zinc-blende cadmium(II) selenide [F-43m, No. 216] | N12 | unit-cell volume: 227.8 Å³ | number of atoms in the cell: 8 | volume per atom: 28.48 Å³
orthorhombic Pt2TiGe [Pmmn, No. 59] | r2SCAN | unit-cell volume (Z = 12): 810.2 Å³
rhombohedral YInSe2 [R-3m, No. 166] | r²SCAN+rVV10 | unit-cell volume (hexagonal axes): 336.2 Å³ | number of formula units Z: 3
cubic BaPbO3 [Pm-3m] | HISS | unit-cell volume: 76.02 Å³ | number of formula units Z: 1